Calculated properties

Within LDA, Ga2AlP2N (I-4m2) is found to have an average volume per atom of 17 Å3/atom.

CaCuN (P63/mmc) was studied in PBE+rVV10L, where its calculated energy gap equals 0.0 eV.